DFT results

tetragonal Pd6AuAg in P4/mmm, no. 123, neutral antisite Pd on the Ag sublattice, 32-atom supercell by r²SCAN => electronic DOS in a window of about ±0.4 eV centered on the Fermi energy 1.275 states/eV per atom
Ti12InSn3 in Pmmm, neutral Ti vacancy (site 1 of 5), 32-atom cell by LDA => electronic DOS in a window of about ±0.4 eV centered on the Fermi energy 1.488 states/eV per atom
Zr4PtCu in P4/mmm by HSE => electronic DOS in a window of about ±0.4 eV centered on the Fermi energy 0.518 states/eV per atom
γ′-TaCo3, Re dopant on a Ta site, on 1 of 8 sublattice sites by r²SCAN => electronic DOS in a window of about ±0.4 eV centered on the Fermi energy 0.799 states/eV per atom
tetragonal ZrVRh6 in P4/mmm, no. 123, W dopant on a vanadium site, on 1 of 4 sublattice sites by HISS => electronic DOS in a window of about ±0.4 eV centered on the Fermi energy 0.398 states/eV per atom
trigonal Hf3S5Te in P3m1, no. 156 by HISS (remark: doubtful) => electronic DOS in a window of about ±0.4 eV centered on the Fermi energy 0.127 states/eV per atom
Ba2EuNbO6 in I4/m, Ta substituting for Nb, 1 in 4 by MS-PBEl (remark: doubtful: the cells may be in different spin or electronic states, so their differences needn't come from the stated change) => electronic DOS in a window of about ±0.4 eV centered on the Fermi energy 0.389 states/eV per atom
triclinic CaMg11Pd in P-1, no. 2 by HSE12s => electronic DOS in a window of about ±0.4 eV centered on the Fermi energy 0.440 states/eV per atom
BaSrPdAl in R3m, Zn substituting for Al, 1 in 7 by r²SCAN => electronic DOS in a window of about ±0.4 eV centered on the Fermi energy 0.841 states/eV per atom
tetragonal Pd2Cu in I4/mmm, no. 139, Fe dopant on a Cu site, on 1 of 9 sublattice sites by GGA-PBEsol => electronic DOS in a window of about ±0.4 eV centered on the Fermi energy 1.045 states/eV per atom, spin polarisation near the Fermi level -6.69 %, highest spin magnetic moment among all atomic sites 3.332 Bohr magnetons
W3VS6Se2 in P3m1 by r2SCAN+D3(BJ) => electronic DOS in a window of about ±0.4 eV centered on the Fermi energy 0.088 states/eV per atom, spin polarisation near the Fermi level -49.98 %, highest spin magnetic moment among all atomic sites 0.887 Bohr magnetons
orthorhombic PdAl3 in Pnma, no. 62, neutral Pd vacancy, 32-atom supercell by GGA-PBEsol => electronic DOS in a window of about ±0.4 eV centered on the Fermi energy 0.312 states/eV per atom
orthorhombic ZrCuGe in Pnma, no. 62, Hf dopant on a Zr site, on 1 of 8 sublattice sites by HSEsol => electronic DOS in a window of about ±0.4 eV centered on the Fermi energy 0.312 states/eV per atom
GaBSb2 in R3m, Sn substituting for Ga, 25% Sn by LDA => electronic DOS in a window of about ±0.4 eV centered on the Fermi energy 0.247 states/eV per atom
tetragonal EuIrAl4Si2 in P4/mmm, no. 123, Zr dopant on a Eu site, on 1 of 4 sublattice sites by r²SCAN => electronic DOS in a window of about ±0.4 eV centered on the Fermi energy 0.396 states/eV per atom, spin polarisation near the Fermi level 39.36 %, total magnetization of the cell 20.69 Bohr magnetons, highest spin magnetic moment among all atomic sites 6.850 Bohr magnetons
rhombohedral Er2Ir3Ga in R-3m, no. 166 by GGA-PBEsol => electronic DOS in a window of about ±0.4 eV centered on the Fermi energy 2.018 states/eV per atom, spin polarisation near the Fermi level -68.02 %, highest spin magnetic moment among all atomic sites 2.585 Bohr magnetons
tetragonal Hf2NbGe in P4/mmm, no. 123, neutral antisite Hf on the Ge sublattice, 32-atom supercell by optB88-vdW => electronic DOS in a window of about ±0.4 eV centered on the Fermi energy 0.795 states/eV per atom
monoclinic Sn3Si3C4Ge2 in Cm, no. 8, neutral Sn vacancy (next to 4 C), 36-atom supercell by r²SCAN => electronic DOS in a window of about ±0.4 eV centered on the Fermi energy 0.255 states/eV per atom
triclinic HfZr5RuS in P1, no. 1 by r²SCAN => electronic DOS in a window of about ±0.4 eV centered on the Fermi energy 0.655 states/eV per atom, mixing energy relative to Zr6RuS and Hf6RuS in the P-1 structure -6.606 meV/atom
cubic Nb3Rh in Pm-3n, no. 223, Sb dopant on a Nb site, on 1 of 24 sublattice sites by HSE => electronic DOS in a window of about ±0.4 eV centered on the Fermi energy 0.560 states/eV per atom
monoclinic CoPt4Ni3Si8 in Pm, no. 6 by vdW-DF2 => electronic DOS in a window of about ±0.4 eV centered on the Fermi energy 0.266 states/eV per atom
tetragonal TaTiNb4Si4 in P4/m, no. 83 by HSE => electronic DOS in a window of about ±0.4 eV centered on the Fermi energy 0.383 states/eV per atom, G_VRH 135.3 GPa, E_Hill 333.7 GPa, maximum zone-centre phonon frequency ω_max of the modelled cell 492.3 cm^-1, mixing energy relative to TiNb2Si2 and TaNb2Si2 in the P4/mbm structure -2.201 meV/atom, ν (Hill average) 0.233
hexagonal PtCuZn3Sn2 in P63/mmc, no. 194, Mg dopant on a Sn site, on 1 of 12 sublattice sites by GGA-PBEsol => electronic DOS in a window of about ±0.4 eV centered on the Fermi energy 0.259 states/eV per atom
triclinic Cr3W3Os2S8 in P1, no. 1 by GGA-PBEsol => electronic DOS in a window of about ±0.4 eV centered on the Fermi energy 0.448 states/eV per atom, G_VRH 86.49 GPa, E_Hill 223.9 GPa, maximum zone-centre phonon frequency ω_max of the modelled cell 505.6 cm^-1, mixing energy relative to W3OsS4 and Cr3OsS4 in the P-1 structure 6.369 meV/atom, ν (Hill average) 0.294
trigonal Nb6InS8 in P3, no. 143 by r2SCAN-L => electronic DOS in a window of about ±0.4 eV centered on the Fermi energy 0.320 states/eV per atom
trigonal TaSi2 in P3212, no. 153, Sc dopant on a Ta site, on 1 of 9 sublattice sites by r²SCAN => electronic DOS in a window of about ±0.4 eV centered on the Fermi energy 0.256 states/eV per atom
orthorhombic TiAg6Al5 in Cmmm, no. 65 by WC => electronic DOS in a window of about ±0.4 eV centered on the Fermi energy 0.451 states/eV per atom
hexagonal YNi2Ga in P63/mmc, no. 194 by OFR2 => electronic DOS in a window of about ±0.4 eV centered on the Fermi energy 0.611 states/eV per atom
orthorhombic HfRhPb in Pnma, no. 62, -0.75% [100] uniaxial strain by HSE => electronic DOS in a window of about ±0.4 eV centered on the Fermi energy 0.452 states/eV per atom
orthorhombic ZrCrSi4C6 in Pmm2, no. 25, uniaxially strained by -3% along [001], zero transverse strain by SCAN => electronic DOS in a window of about ±0.4 eV centered on the Fermi energy 0.138 states/eV per atom, spin polarisation near the Fermi level 54.41 %, highest spin magnetic moment among all atomic sites 2.042 Bohr magnetons
orthorhombic La3ZnO in Imma, no. 74, neutral antisite La on the Zn sublattice, 30-atom supercell by r²SCAN => electronic DOS in a window of about ±0.4 eV centered on the Fermi energy 0.728 states/eV per atom
cubic Ti3Sn in Pm-3m, no. 221, Lu dopant on a Sn site, on 1 of 8 sublattice sites by r²SCAN => electronic DOS in a window of about ±0.4 eV centered on the Fermi energy 1.307 states/eV per atom